Simulation summary

formula  symmetry  theory  result
Fe2Co2PtAu3  P4mm  GGA-PBE  cell volume V (8 atoms) 117.0 Å³; volume per atom 14.63 Å³
monoclinic SnGeS2  Cm  GGA-PBE  cell volume V 185.0 Å³; number of formula units Z 2